Simulation summary

When Na$_{2}$IrH$_{2}$F$_{8}$ (space group C2/m) is calculated with r2SCAN, the unit-cell volume is 296.1 Å³ and the number of formula units Z is 2. When Ni$_{3}$OsO$_{6}$ (space group R3) is calculated with r2SCAN, the unit-cell volume (hexagonal axes) is 296.7 Å³, the number of atoms in the cell is 30 and the volume per atom is 9.890 Å³. We ran PBE on ZnGeAs2 (space group P-4m2) and found that its unit-cell volume (Z = 1) is 94.00 Å³ and its volume per atom is 23.50 Å³. When silicon carbide (space group Cmc2$_{1}$) is calculated with r2SCAN, the unit-cell volume (Z = 28) is 584.6 Å³. When ZrPtNi$_{4}$ (space group F$\bar{4}$3m) is calculated with LDA, the unit-cell volume (Z = 4) is 292.7 Å³ and the volume per atom is 12.20 Å³. We ran PBEsol on Na$_{2}$ZnSe$_{2}$ (space group Ibam) and found that its unit-cell volume is 466.0 Å³ and its number of atoms in the cell is 20. When Nb$_{2}$CN (space group I4$_{1}$/amd) is calculated with r2SCAN, the unit-cell volume is 176.5 Å³ and the number of atoms in the cell is 16. When BaIr$_{2}$Ni (space group R3m) is calculated with MACE-MPA-0 (machine-learned potential), the unit-cell volume (hexagonal axes, 12 atoms) is 273.9 Å³. When Ca3GdPd11AuO16 (space group Cm) is calculated with r2SCAN, the unit-cell volume is 783.4 Å³ and the number of atoms in the cell is 64. When SrP2N4 (space group P6322) is calculated with PBE, the unit-cell volume (14 atoms) is 177.7 Å³ and the volume per atom is 12.69 Å³. When SrHgPbSe$_{3}$ (space group P$\bar{6}$) is calculated with PBE, the unit-cell volume (6 atoms) is 237.8 Å³ and the volume per atom is 39.63 Å³. We ran LDA on BaSrBiVO$_{6}$ (space group R3) and found that its unit-cell volume (hexagonal axes, Z = 3) is 419.4 Å³. When Ga4Al3P3As4 (space group Imm2) is calculated with r2SCAN, the unit-cell volume is 608.3 Å³, the number of formula units Z is 2 and the volume per atom is 21.73 Å³. When MgCdZnSnS$_{4}$ (space group I$\bar{4}$) is calculated with r2SCAN, the unit-cell volume (Z = 2) is 396.7 Å³. We ran MACE-MPA-0 (machine-learned potential) on La3CrO (space group Pm-3m) and found that its unit-cell volume is 133.1 Å³ and its number of atoms in the cell is 5. We ran r2SCAN on ZnIn$_{4}$N$_{4}$S (space group R3m) and found that its unit-cell volume (hexagonal axes, 30 atoms) is 488.8 Å³ and its volume per atom is 16.29 Å³.